First-principles data

Sr3TiN3H (Cmcm) by HSE => calculated E_g 1.64 eV
monoclinic Sr2PtP2 (C2/m, #12) by r²SCAN => average imaginary part of the interband relative permittivity (800–2500 nm) 8.2
Ti2AlC (0001) [P63/mmc]/PbTiO3 (100) [P4mm] interface by r²SCAN+rVV10 => smallest cross-interface atomic separation 1.99 Å, interface dipole 1.41 eV
tetragonal Y6In3O2 (I4/mmm, #139) by MACE-MPA-0 (machine-learned potential) => lowest ω_opt(Γ) (< 0 if imaginary) 44.82 cm⁻¹